First-principles data

As2 B1 Ga1 in R3m; PBEsol; bulk modulus: 93 GPa
vacancy-ordered double perovskite Cs$_2$SnCl$_6$ in Fm$\bar{3}$m, at a pressure of 4.5 GPa; PBEsol; lattice constant a: 9.679 Å; density: 4.375 g/cm³; mean distance to the nearest neighbour: 2.648 Å; shortest distance from Cl to its first shell of neighbours: 2.427 Å; longest distance from Cl to its first shell of neighbours: 2.427 Å; change in volume: -18.14 %; vs experimental value: Cs2SnCl6 (K2PtCl6 type (J1_1), Fm-3m) at ambient pressure: a = 10.37 Å